Computed values

trigonal Al3 Ga3 P4 Sb2 (space group P3m1) / PET-OMAD-S (machine-learned potential) / volume of the conventional unit cell (Z = 1): 274.9 Å³ / volume per atom: 22.91 Å³
ferroelectric lithium niobate / r2SCAN / volume of the conventional unit cell (hexagonal axes): 317.4 Å³ / number of formula units Z: 6 / volume per atom: 10.58 Å³
Hf2TaWS4Se4 (space group C2/m) / rVV10 / volume of the conventional unit cell (24 atoms): 534.1 Å³ / volume per atom: 22.25 Å³
cubic intermetallic K$_5$Pb$_{24}$ (space group I$\bar{4}$3m) / r2SCAN / volume of the conventional unit cell (Z = 2): 1930 Å³ / volume per atom: 33.28 Å³
cubic cobalt palladium silicide (CoPd$_3$Si$_8$) (space group Pm$\bar{3}$m) / PBEsol / volume of the conventional unit cell: 178.0 Å³ / number of formula units Z: 1 / volume per atom: 14.83 Å³
orthorhombic intermetallic RhAl$_3$ (space group Cmcm) / rMS-RPBEl / volume of the conventional unit cell (16 atoms): 235.3 Å³ / volume per atom: 14.70 Å³
MoN (space group I4/mmm) / PBE+D3(BJ) / volume of the conventional unit cell: 91.66 Å³ / number of atoms in the cell: 8
Sc3MgCo2 (space group P4/mmm) / r2SCAN / volume of the conventional unit cell (6 atoms): 110.2 Å³